| Compound | Symmetry | System | experiment | Theory | Remark | Result |
|---|---|---|---|---|---|---|
| rhombohedral Mg2Ni3Si | R-3m | neutral vacancy on the Mg sublattice (V_Mg), 24-atom supercell, elemental reference states | - | DFT (r2SCAN) | - | formation enthalpy 2.08 eV |
| orthorhombic Rb2ZnGeS4 | Fddd | - | - | r²SCAN+rVV10 | - | mh* (∥ a) 1.7 m_0; effective hole mass parallel to b 2.8 m_0; m*h,∥c 14 m_0 |
| cubic YRh2 | Fd-3m | - | - | DFT (r2SCAN) | - | r2SCAN square-wire resistivity ρ (w = 8 nm, T = 300 K, any SOC correction included) 45.9 μΩ-cm; electron transport relaxation time τtr at 300 K (Drude model, r2SCAN, incl. any SOC correction) 14.5 fs; Ziman resistivity ρe-ph at T = 77 K 4.20 μΩ-cm; unscreened free-carrier plasma energy (r2SCAN meta-GGA, any SOC correction included) 3.71 eV; r2SCAN phonon-limited temperature coefficient of resistivity α at 300 K with any correction for spin-orbit coupling 0.355 % per K; resistivity along the most resistive direction divided by that along the least resistive (r²SCAN, any spin-orbit correction included) 1.00 |
| BaSrPd4Ge2 | P-6m2 | - | - | DFT (r2SCAN) | - | Ge 4p orbital occupancy per atom 3.2; DOS-weighted average of E − EF over occupied Ge 4p states -3.05 eV |
| orthorhombic Mg14ZnGa | Amm2 | - | - | DFT (r2SCAN) | - | C_abs/V of a small sphere in water (400–700 nm) 4.6 μm²/μm³; C_abs/V of a small sphere in water (700–1350 nm) 1.2 μm²/μm³ |
| orthorhombic Y5Rh2In4 (100) surface | Pbam | top layer Y, then In, Rh, Y, Rh, In, Y, In and Y and, on the other side, top layer In, then 2 Y | - | DFT (r2SCAN) | - | mean surface energy γ 1.24 J/m^2; mean surface stress (fxx + fyy)/2 (tension positive) 0.5 N/m |
| tetragonal BiIn2Se4 | P4/nnc | at a temperature of 600 K | - | r²SCAN+rVV10 | - | κL,a 0.75 W/(m K); κL along b 0.75 W/(m K); lattice thermal conductivity along the c axis 1.3 W/(m K) |
| amorphous Nb60La34Ti6 oxide | - | - | - | DFT (r2SCAN) | a learned potential made the glass | total dielectric constant (electronic + ionic) 21.229 |
| tetragonal NiZn | - | - | - | DFT (r2SCAN) | - | unscreened Drude plasma energy 6.47 eV; smallest eigenvalue of the unscreened plasma frequency tensor 5.51 eV; lowest bulk plasmon energy 13.28 eV; plasmonic quality factor −ε1/ε2 at 633 nm 0.59; solar energy absorption of an opaque layer 37 %; luminous transmittance of a 10 nm thick film 35 % |
| Nd3UO6Cl3 | P63/m | - | - | DFT (r2SCAN) | - | root-mean-square displacement of neodymium along the c axis at 298 K 0.078 Å; rms displacement of Nd perpendicular to c at 298 K 0.081 Å; root-mean-square displacement of uranium along the c axis at 298 K 0.055 Å; rms displacement of U perpendicular to c at 298 K 0.074 Å; root-mean-square displacement of oxygen along the c axis at 298 K 0.081 Å; rms displacement of O perpendicular to c at 298 K 0.090 Å |
| monoclinic Rb2H4AsPO8 | C2 | - | - | MACE-MPA-0 (machine-learned potential) | - | lowest q = 0 optical phonon frequency ν_opt (minus sign if imaginary) 55.82 cm-1 |
| Er2Cu2O5 | Pna21 | - | - | r²SCAN+U | 4f levels left out | formation energy relative to the convex hull 19 meV/atom; ρ 7.86 g/cm3; net magnetisation without the 4f contribution 0.00 μB per formula unit |
| 2H-WTe2 | - | +2.4% isotropic strain within the (0001) plane | WTe2 (1T'): band gap 0.06 eV (monolayer, film, epitaxial, approximate, spin-orbit gap, STS and ARPES) | r²SCAN+rVV10 | - | calculated energy gap 0.66 eV |
| Bi7O6F9 | Aem2 | - | - | DFT (r2SCAN) | - | formation energy relative to the convex hull 50 meV/atom; cohesive energy per atom 3.89 eV/atom; ρ 8.32 g/cm3; energy of formation including the spin-orbit interaction -1.868 eV/atom |
| Ca2NdTaO6 | Pc | - | - | DFT (r2SCAN) | - | ρ 6.20 g/cm3; formation energy ΔEcp relative to the most competing phases -9 meV/atom |
| monoclinic HfTa8Nb2 | C2/m | - | - | DFT (r2SCAN) | - | Vzz(Hf) 4.36 ×10²¹ V/m²; η of the EFG at Hf 0.27; abs(CQ) for Hf 355 MHz; maximum hafnium nuclear quadrupole resonance (NQR) frequency 75.5 MHz; Vzz(Nb) 1.64 ×10²¹ V/m²; η of the EFG at Nb 0.14 |